DFT results

formula & space group & system & functional & surface electron affinity χ [eV] \\
\hline
FePO$_{4}$-II & - & (112) surface plane, terminated by O over O, O and PO, from the bulk band edges & HSE & 5.65 \\
CaKAs & P4/nmm & (100) surface plane, 7.6-Å-thick slab & HSE03 & 2.58 \\
Sr$_{7}$GeN$_{6}$ & Pbcn & (100) surface plane, terminated by Sr over Sr and N, from the bulk band edges & r²SCAN & 0.36 \\
WTiO$_{4}$ & P2/m & (001) surface plane, terminated by O over Ti, O, O and W, from the bulk band edges & HSE & 5.06 \\